[r2SCAN] Ti2In2N in R-3m: maximum phonon energy = 70 meV
[r2SCAN] CaIr2Si2 in I4/mmm: maximum phonon energy = 56 meV
[PBEsol on HSE06 bands] chalcopyrite ZnSiP2 in I-42d, conduction electrons: maximum phonon energy = 63 meV
[PBEsol on HSE06 bands + spin-orbit coupling] zinc-blende ZnO, hole carriers: maximum phonon energy = 71 meV
[r2SCAN] Ba4RhAgZn2 in P-6m2: maximum phonon energy = 21 meV
[r2SCAN] CaGa in Cmcm: maximum phonon energy = 26 meV
[r2SCAN] Sc2PtAuGe2 in P3m1: maximum phonon energy = 33 meV
[PBEsol + spin-orbit coupling] BaPtSn in P213: maximum phonon energy = 25 meV
[PBEsol + spin-orbit coupling] BaMg2Au2 in I4/mmm: maximum phonon energy = 33 meV
[PBEsol + spin-orbit coupling] Zr5ZnSb3 in P63/mcm: maximum phonon energy = 33 meV
[PBEsol + spin-orbit coupling] Pt4Si in P4/nmm: maximum phonon energy = 52 meV
[PBEsol + spin-orbit coupling] LaMg2Sb2 in P-3m1: maximum phonon energy = 31 meV
[PBEsol + spin-orbit coupling] CoSbTe in Pmn21: maximum phonon energy = 33 meV
[r2SCAN] SnNbS2 in P63/mmc: maximum phonon energy = 52 meV
[r2SCAN] BaIn4 in I4/mmm: maximum phonon energy = 21 meV
[PBEsol on HSE06 bands + spin-orbit coupling] ordered AlSb0.125As0.875 in F-43m, hole carriers: maximum phonon energy = 48 meV
[r2SCAN] La2Rh2Au in Cmmm: maximum phonon energy = 20 meV
[r2SCAN] TaMo3 in Immm: maximum phonon energy = 33 meV
[r2SCAN] α2-Ti3Al: maximum phonon energy = 41 meV
[r2SCAN] Sc5As4Se in Immm: maximum phonon energy = 35 meV
[PBEsol + spin-orbit coupling] Ni2AuSn4 in R-3m: maximum phonon energy = 26 meV
[r2SCAN] LaCuSb2 in P4/nmm: maximum phonon energy = 21 meV
[PBEsol on HSE06 bands + spin-orbit coupling] ordered InAs0.25P0.75 in P-43m, hole carriers: maximum phonon energy = 41 meV
[r2SCAN] PrRu2Ge2 in I4/mmm: maximum phonon energy = 35 meV